## PbZrF6 (lead zirconium fluoride) [#67]
the RPA on formation and cohesion (on r2SCAN's orbitals) results
atomisation energy per atom within the random phase approximation (RPA): 5.04 eV/atom